Computed values

We ran GGA-PBEsol on Hf2CN (space group R-3m, no. 166) and found that its resistivity at 300 K of a square wire 8 nm wide is 24.0 μΩ cm.